Computed values

When a neutral oxygen monovacancy in brannerite-type zinc metavanadate (Wyckoff position 4i (0.35, 0, 0.89), O-rich limit) is calculated with r2SCAN meta-GGA, the unrelaxed formation energy is 4.96 eV and the change of net moment is 2 μB.